Simulation summary

We ran HSE06 hybrid DFT on Li_i in anosovite-type tritantalum pentanitride and found that its (0/+) charge transition level above the VBM is 2.24 eV and its (0/+) charge transition level below the CBM is 0.00 eV. When Li_i in diyttrium tricarbonate in No. 199 is calculated with r2SCAN with HSE06 band edges (remark: further charges may be stable), the (0/+) charge transition level above the VBM is 5.88 eV and the (0/+) charge transition level below the CBM is 1.85 eV. When W_Nb in rubidium niobate in No. 99 is calculated with HSE06 hybrid DFT, the (0/+) charge transition level above the VBM is 3.05 eV and the (0/+) charge transition level below the CBM is 0.01 eV. We ran HSE06 hybrid DFT on In on Cu's site in CuInZrSe3 in Cmcm (remark: further charges may be stable) and found that its (+/2+) charge transition level above the VBM is 0.79 eV, its (+/2+) charge transition level below the CBM is 0.00 eV, its (0/+) charge transition level above the VBM is 0.79 eV and its (0/+) charge transition level below the CBM is 0.00 eV. When Nb_Ti in titanium(IV) fluoride in No. 62 (site 4c at 0.07 0.25 0.14) is calculated with r2SCAN+rVV10 with HSE06 band edges (remark: further charges may be stable), the (0/+) charge transition level above the VBM is 5.22 eV. When La_Ca in CaBi2HfO6 in No. 146 is calculated with HSE06 hybrid DFT, the (-/+) charge transition level above the VBM is 3.13 eV and the (-/+) charge transition level below the CBM is 1.16 eV. When Li_Sr in Sr2ZnS3 in No. 62 (site 4c at 0.24 0.25 0.96) is calculated with r2SCAN with HSE06 band edges (remark: further charges may be stable), the (0/+) charge transition level above the VBM is 0.47 eV, the (0/+) charge transition level below the CBM is 2.91 eV, the (-/0) charge transition level above the VBM is 0.53 eV and the (-/0) charge transition level below the CBM is 2.85 eV. We ran r2SCAN with HSE06 band edges on V_Zr in ordered Hf0.875Zr0.125O2 in No. 1 and found that its (0/+) charge transition level above the VBM is 1.03 eV, its (0/+) charge transition level below the CBM is 4.87 eV, its (-/0) charge transition level above the VBM is 1.58 eV, its (-/0) charge transition level below the CBM is 4.32 eV, its (3-/-) charge transition level above the VBM is 1.66 eV and its (3-/-) charge transition level below the CBM is 4.25 eV. When V_O in calcium ferrite-type strontium indium oxide (site 4c at 0.48 0.25 0.28) is calculated with HSE06 hybrid DFT (remark: further charges may be stable), the (+/2+) charge transition level above the VBM is 2.62 eV, the (+/2+) charge transition level below the CBM is 0.87 eV, the (0/+) charge transition level above the VBM is 2.77 eV and the (0/+) charge transition level below the CBM is 0.71 eV. We ran r2SCAN+rVV10 with HSE06 band edges on Al on Zn's site in Y2ZnSe4 in Fd-3m (remark: Its formation energy is below zero at every Fermi level, so either the crystal takes up this defect in bulk, or a competing phase that would limit it isn't listed) and found that its (0/+) charge transition level above the VBM is 1.04 eV and its (0/+) charge transition level below the CBM is 0.01 eV. We ran HSE06 hybrid DFT on the (V_O + Nb_Ti) complex in rutile (titanium(IV) oxide) (remark: sensitive to the host's soft mode; Nb_Ti–v_O(+3) may not be converged) and found that its (0/3+) charge transition level above the VBM is 3.15 eV and its (0/3+) charge transition level below the CBM is 0.24 eV. When O_i in scandium orthoniobate in No. 30 is calculated with r2SCAN with HSE06 band edges, the (2+/3+) charge transition level above the VBM is 0.61 eV, the (2+/3+) charge transition level below the CBM is 4.31 eV, the (0/2+) charge transition level above the VBM is 1.17 eV, the (0/2+) charge transition level below the CBM is 3.75 eV, the (2-/0) charge transition level above the VBM is 2.40 eV and the (2-/0) charge transition level below the CBM is 2.52 eV.